Calculations on CaLaPb2Pd2 (P-3m1, #164) with r2SCAN yield a cell volume (6 atoms) of 146.0 Å³. With r2SCAN, we obtain for Bi2CaSn2 (R-3m, #166) a cell volume (hexagonal axes) of 489.8 Å³ and a number of formula units Z of 3. With N12, we obtain for Ca6Cd3GaInMg (I4mm, #107) a cell volume (24 atoms) of 649.9 Å³. Calculations on Cs2HfF6 (P-3m1) with PET-MAD-S 1.6 (machine-learned potential) yield a cell volume of 174.0 Å³ and a number of formula units Z of 1. Calculations on NSn (P-62m, #189) with LDA yield a cell volume (6 atoms) of 86.16 Å³ and a volume per atom of 14.36 Å³. Calculations on zincochromite (Cr2O4Zn) with SCAN yield a cell volume (56 atoms) of 572.3 Å³ and a volume per atom of 10.22 Å³. With PET-OMat-S (machine-learned potential), we obtain for As3Be2SbSi2 (C2, #5) a cell volume of 331.3 Å³, a number of atoms in the cell of 16 and a volume per atom of 20.71 Å³. Calculations on Ba4F20Mo5O10Pb (P1, #1) with r2SCAN yield a cell volume (Z = 1) of 582.4 Å³ and a volume per atom of 14.56 Å³. Calculations on Ba2MgO3 (Immm, #71) with rigid-ion Morse (force field) yield a cell volume of 201.1 Å³, a number of atoms in the cell of 12 and a volume per atom of 16.76 Å³. Calculations on K4Ba4Pt15 (R3m) with r2SCAN yield a cell volume (hexagonal axes) of 1466 Å³, a number of atoms in the cell of 69 and a volume per atom of 21.25 Å³. Calculations on CGeSi2 (Pmm2, #25) with HSE06 yield a cell volume of 61.81 Å³, a number of atoms in the cell of 4 and a volume per atom of 15.45 Å³. Calculations on Al4Co3Pt (R-3m, #166) with r2SCAN yield a cell volume (hexagonal axes) of 295.0 Å³ and a number of atoms in the cell of 24. With BLYP, we obtain for Ga4La3 (Immm, #71) a cell volume (Z = 2) of 392.7 Å³. Calculations on LaNi4Al (Cmmm) with LDA yield a cell volume (12 atoms) of 167.2 Å³. With WC, we obtain for CsCl-type LiMg a cell volume (2 atoms) of 40.13 Å³. Calculations on YLuAl2O6 (P-3m1) with PBE yield a cell volume of 117.0 Å³ and a number of formula units Z of 1. Calculations on CdEu3O4 (Pm-3m, #221) with MACE-MPA-0 (machine-learned potential) yield a cell volume (8 atoms) of 126.3 Å³. Calculations on Ag2I4MoO14 (C2/c, #15) with r2SCAN yield a cell volume (Z = 4) of 1240 Å³. Calculations on BiZr31O64 (Amm2) with r2SCAN yield a cell volume (Z = 4) of 4370 Å³. With SOGGA, we obtain for OPbSe2Si (P2_12_12_1, #19) a cell volume (Z = 4) of 480.7 Å³. Calculations on V3Zn (Pm-3n, #223) with MACE-MPA-0 (machine-learned potential) yield a cell volume of 107.6 Å³, a number of formula units Z of 2 and a volume per atom of 13.45 Å³. With r2SCAN, we obtain for LaO4P (I4_1/amd, #141) a cell volume of 331.0 Å³ and a number of formula units Z of 4. With TM, we obtain for GeMg4O8Sn (F-43m, #216) a cell volume of 598.9 Å³, a number of atoms in the cell of 56 and a volume per atom of 10.69 Å³. Calculations on GaGeInSe3 (Fmm2, #42) with r2SCAN yield a cell volume (24 atoms) of 555.9 Å³.